DFT results

crystal & symmetry & functional & result \\
\hline
CoTi2Si2 & C2/m & PET-OMat-S (machine-learned potential) & cell volume 278.7 Å³; number of atoms in the cell 20 \\
Zn3Ga2NiLu3 & P-62m, #189 & DFT (PBEsol) & cell volume 158.8 Å³; number of atoms in the cell 9 \\
InCo4Sc & F-43m, #216 & DFT (r2SCAN) & cell volume (Z = 4) 332.6 Å³; volume per atom 13.86 Å³ \\
Au3RbPBr & P3m1, #156 & DFT (PBEsol) & cell volume 169.3 Å³; number of formula units Z 1 \\
Y6C2O2N & C2/m, #12 & DFT (r2SCAN) & cell volume 368.3 Å³; number of atoms in the cell 22; volume per atom 16.74 Å³ \\
W2HfO8 & C2/c, #15 & r2SCANh & cell volume 571.1 Å³; number of atoms in the cell 44 \\
Ca2LaH7 & P3m1 & r2SCANh & cell volume 125.3 Å³; number of atoms in the cell 10 \\
brucite-type FeO2H2 & - & DFT (PBE) & cell volume 43.15 Å³; number of formula units Z 1; volume per atom 8.630 Å³ \\
AlGaS2 & P-6m2, #187 & r2SCAN+D3(BJ) & cell volume 173.0 Å³; number of formula units Z 2 \\
Ni4CuPt2Rh & I4/mmm, #139 & DFT (PBEsol) & cell volume 194.1 Å³; number of formula units Z 2 \\
SnHg3Na4 & R-3m, #166 & DFT (r2SCAN) & cell volume (hexagonal axes) 1135 Å³; number of formula units Z 6 \\
NaCa14RuO32 & I4/mmm, #139 & DFT (r2SCAN) & cell volume 1150 Å³; number of atoms in the cell 96 \\
C4H6I2N2Zn & Cmcm, #63 & DFT (LDA) & cell volume (Z = 4) 932.5 Å³ \\
H4PbNCl3 & R3, #146 & PET-MAD-S 1.6+D3(BJ) (machine-learned potential) & cell volume (hexagonal axes, Z = 3) 521.1 Å³ \\
NbSi & Cmmm, #65 & DFT (PBEsol) & cell volume 61.95 Å³; number of atoms in the cell 4; volume per atom 15.49 Å³ \\
AlNaGeO4 & I-4, #82 & DFT (PBEsol) & cell volume (Z = 2) 196.9 Å³ \\
V3B2O6 & Pnnm, #58 & hybrid DFT (HSE06) & cell volume (Z = 2) 217.4 Å³ \\
C7H8S & P2_1, #4 & rVV10 & cell volume (Z = 2) 325.1 Å³ \\
Zr4N3O & Cmmm, #65 & DFT (r2SCAN) & cell volume 193.9 Å³; number of atoms in the cell 16 \\
AlSc2N3 & I4/mmm, #139 & DFT (PBEsol) & cell volume (12 atoms) 124.0 Å³ \\
PtIrGe & F-43m, #216 & DFT (r2SCAN) & cell volume (Z = 4) 192.3 Å³; volume per atom 16.02 Å³ \\
Pt3Li2B & P4_332, #212 & optB88-vdW & cell volume 320.2 Å³; number of atoms in the cell 24 \\
AgCuZr6 & I4/mmm, #139 & DFT (r2SCAN) & cell volume 335.8 Å³; number of atoms in the cell 16 \\
ZnLaSbN & R3m, #160 & DFT (PBEsol) & cell volume (hexagonal axes) 268.2 Å³; number of atoms in the cell 12 \\